First-principles data

With DFT (PBE), we obtain for HfSiO4 (hafnium silicate) [F-43m, No. 216] (remark: doubtful) a conventional cell volume of 560.4 Å³, a number of atoms in the cell of 24 and a volume per atom of 23.35 Å³. Calculations on Ta2Ru [P4/mmm, No. 123] with SevenNet-l3i5 (machine-learned potential) yield a conventional cell volume of 100.8 Å³ and a number of atoms in the cell of 6. With DFT (LDA), we obtain for Be2AsI [P3m1, No. 156] a conventional cell volume (Z = 1) of 82.78 Å³. Calculations on Ti3Hf [Cmcm, No. 63] with DFT (r2SCAN) yield a conventional cell volume of 297.0 Å³, a number of formula units Z of 4 and a volume per atom of 18.56 Å³. Calculations on VWIrPt [Pmmm, No. 47] with vdW-DF-cx yield a conventional cell volume of 57.42 Å³ and a number of formula units Z of 1. With DFT (PBE), we obtain for Au5Pd3Sn8 [P-3m1] a conventional cell volume of 366.1 Å³ and a number of formula units Z of 1. Calculations on CdHg3ZnS5 [R3m, No. 160] with DFT (r2SCAN) yield a conventional cell volume (hexagonal axes) of 736.5 Å³ and a number of atoms in the cell of 30. With vdW-DF-cx, we obtain for fluorite-type Al2Cu a conventional cell volume of 190.0 Å³ and a number of formula units Z of 4.